First-principles data

monoclinic KFe4HC13O13 (No. 9) by r2SCAN+rVV10 → electron density of states mass 18 m_e, effective density of conduction states at 300 K 1.9e+21 per cm³, distance to the next conduction band 0.00 eV, hole density of states mass 24 m_e, effective density of valence states at 300 K 3e+21 per cm³, distance to the next valence band 0.00 eV
tetragonal V4W4Mo (No. 139) by r2SCAN meta-GGA → plasma frequency 5.96 eV, rms Fermi velocity 5.05 ×10⁵ m/s, resistivity times mean free path 7.86 ×10⁻¹⁶ Ω m², lowest plasma frequency 5.63 eV, highest plasma frequency 6.58 eV, resistivity times mean free path along best axis 6.48 ×10⁻¹⁶ Ω m²
MgCdCo2Ni2In2 (P-4m2), 1 + 1 superlattice by PET-OMat-S (machine-learned potential) → volume 14.9 Å³/atom
Co3Ir (Pnma) by r2SCAN meta-GGA → states at the Fermi level per eV per atom of its element (Co 3d) 0.72, states at the Fermi level per eV per atom of its element (Ir 5d) 0.56
rhombohedral RbTbSe2 (No. 166) by r2SCAN+D3 (remark: 4f levels left out) → calculated least direct gap 2.99 eV
orthorhombic Mn2CoSb (No. 44) by r2SCAN meta-GGA → resistivity times mean free path along worst axis 33.3 ×10⁻¹⁶ Ω m²
cubic Mg2IrCu (No. 225) by r2SCAN meta-GGA → permittivity at 633 nm (ε1) -13, permittivity at 633 nm (ε2) 15
monoclinic LiAlV2S6 (No. 5) by r2SCAN+rVV10 → largest atomic moment 1.10 μB, magnetisation 0.00 T, lead of parallel spins over the best other order -16 meV per magnetic atom
orthorhombic Rb2PbBr3Cl (No. 71) by r2SCAN+SOC → valence spin splitting 0.00 meV, valence spin splitting coefficient α 0.00 eV Å, conduction spin splitting 0.00 meV, conduction spin splitting coefficient α 0.00 eV Å
CaCu3Rh4O12 (Im-3), neutral O vacancy, O-rich by r2SCAN meta-GGA (remark: Another defect let the crystal relax to a form that is 3 meV per atom lower, so the crystal may be unstable, though in a metal so small a gain may come from the sampling of k-points) → formation energy 2.79 eV
trigonal CaZn2P2 (No. 164) by r2SCAN meta-GGA → strongest Raman line 92 cm-1, strongest Raman line percent of area 64, strongest Raman line efficiency 1700 ×10⁻⁹ per cm per sr, total Raman efficiency 2600 ×10⁻⁹ per cm per sr, mean electronic permittivity 9.64
orthorhombic MnPt2Zn2 (No. 65) by r2SCAN meta-GGA → mean Bader basin volume (Mn) 10.7 Å³, mean Bader basin volume (Pt) 19.5 Å³, mean Bader basin volume (Zn) 11.2 Å³
rhombohedral Pd4Pt (No. 166) by r2SCAN meta-GGA → magnetisation 0.32 T, spin polarisation at Fermi level -59 %
monoclinic KNaHgSe2 (No. 13) by r2SCAN+rVV10 → energy above hull 15 meV/atom, cohesive energy 2.57 eV/atom, density 4.53 g/cm³, formation energy with spin-orbit coupling -0.934 eV/atom
Ta3Sb5O16 (P1) by r2SCAN meta-GGA → calculated band gap 3.05 eV
V5Cr4Fe (P4/mmm) by r2SCAN meta-GGA → states at the Fermi level per eV per atom of its element (V 3d) 0.72, states at the Fermi level per eV per atom of its element (Cr 3d) 0.50, states at the Fermi level per eV per atom of its element (Fe 3d) 0.23